Calculated properties

Compound  Space group  Case  Theory  Remark  Result
CdCu2GeSe3Te  Cm  -  r2SCAN+SOC  The undoped crystal's own electrons and holes change the coefficient by 10 μV/K or more up to 10¹⁸ per cm³ at 300 K, up to 10¹⁹ at 600 K and up to 10²⁰ at 900 K, and the second set's often at heavier doping and lower temperature too. Those values, of which some even have their sign reversed, hang on the gap, and on giving electrons and holes the same relaxation time. r2SCAN usually makes a gap too narrow. HSE06 gives these bands a gap of 0.72 eV  undoped Seebeck coefficient (third, 300 K) -194 μV/K; undoped Seebeck coefficient (third, 600 K) -144 μV/K; undoped Seebeck coefficient (third, 900 K) -124 μV/K
rhodium fluoride RhF3  Fd-3m  -  r2SCAN+SOC  -  valence spin splitting 0.00 meV; valence spin splitting coefficient α 0.00 eV Å; conduction spin splitting 0.00 meV; conduction spin splitting coefficient α 0.00 eV Å
intermetallic MgWRu2  Fm-3m  -  r2SCAN+DMFT at 600 K with a fixed double counting, paramagnetic  -  paramagnet's gap by DMFT 0.0 eV; mass enhancement by DMFT 1.04; lasting local moment by DMFT 0.00 μB
BaCdO7P2  P-1  holes  r2SCAN+SOC  The holes are so heavy that they may hop rather than move in bands, which the calculation assumes  highest power factor over relaxation time (300 K) 7.0 ×10¹⁰ W/(m K² s); highest power factor over relaxation time (600 K) 8.4 ×10¹⁰ W/(m K² s); highest power factor over relaxation time (900 K) 8.9 ×10¹⁰ W/(m K² s)
vanadium aluminum germanide V6AlGe  Pm-3  -  DFT (r2SCAN)  -  shear modulus 56.4 GPa; Young's modulus 153 GPa; Poisson ratio 0.36; density 6.24 g/cm³; hydrostatic bulk modulus 184 GPa; universal anisotropy index 0.65
Rh3PtGe2  Pmc21  -  DFT (r2SCAN)  -  states at the Fermi level 0.68 per eV per atom
cobalt rhodium titanium selenide CoRhTiSe4  Cm  -  DFT (r2SCAN)  elastically unstable  elastic constant (C46) -3.9 GPa
intermetallic Y2Ag2Zn15  R-3m  -  DFT (r2SCAN)  -  volume 15.8 Å³ per atom
intermetallic Nb2V3Al  P63/mmc  -  DFT (r2SCAN)  -  shear modulus 52.7 GPa; Young's modulus 144 GPa; Poisson ratio 0.37; density 6.67 g/cm³; hydrostatic bulk modulus 179 GPa; universal anisotropy index 1.3
magnesium vanadium oxide Mg4V2O9  P-3c1  holes  r2SCAN+SOC  -  highest power factor over relaxation time (300 K) 24 ×10¹⁰ W/(m K² s); highest power factor over relaxation time (600 K) 29 ×10¹⁰ W/(m K² s); highest power factor over relaxation time (900 K) 28 ×10¹⁰ W/(m K² s)
gold indium antimonide Au3In3Sb  R-3  -  DFT (r2SCAN)  -  electrons per atom (filled shells, Sb 5s) 1.8; band centre from the Fermi level (filled shells, Sb 5s) -9.06 eV; electrons per atom (filled shells, Sb 5p) 3.3; band centre from the Fermi level (filled shells, Sb 5p) -3.58 eV
intermetallic Y2MgAu3Ga4  P-4m2  -  DFT (r2SCAN)  -  calculated band gap with spin-orbit coupling 0.00 eV
iron antimonide Fe2Sb3  R-3c  (0001) in-plane biaxial strain of -1.5%  hybrid DFT (HSE06)  -  density of states within about 0.2 eV of the Fermi level 0.281 states/eV per atom; spin polarisation near the Fermi level 23.84 %; largest spin moment on one atom 3.045 μB
GeNiO3  R3c  -  HLE16  not the ground state  largest spin moment on one atom 1.482 μB
palladium indium silicide Pd5InSi  P4/mmm  -  DFT (r2SCAN)  -  nearest neighbours (Pd–Si) 2.44 Å; nearest neighbours (Pd–In) 2.81 Å
3R-MoSSe  R3m  -  r2SCAN+rVV10  -  compliances at 0 K (S11 + S12) 3.98 1/TPa; compliances at 0 K (S13) -1.24 1/TPa; compliances at 0 K (S33) 23.5 1/TPa